tetragonal CoPaON (P4/mmm)
functional: DFT (r2SCAN)
reflectance (450 nm): 33 %
reflectance (550 nm): 35 %
reflectance (633 nm): 30 %
reflectance (650 nm): 30 %